formula & symmetry & case & method & result \\
\hline
Ag3SbSe2S2 & C2 & - & HSE06 with spin-orbit coupling & excess of the least direct gap over the band gap by HSE06 with spin-orbit coupling 0.00 eV; narrowing of HSE06's band gap by spin-orbit coupling 0.01 eV \\
HfB12 & Fm-3m & - & r2SCAN & unscreened plasma energy of free electrons 6.75 eV; lowest plasmon 2.06 eV; width of clear window above plasmon 0.00 eV; plasmonic quality −ε1/ε2 at 633 nm 0.70; sunlight absorbed by an opaque piece 40 %; daylight through a 10 nm film 68 % \\
CaIrZn3 & P4/nmm & (100) slab, terminated by 2 Zn over CaIrZn & r2SCAN & work function 4.05 eV \\
CeMo3(BO3)4 & R32 & - & HSE06 & calculated least direct gap 3.99 eV \\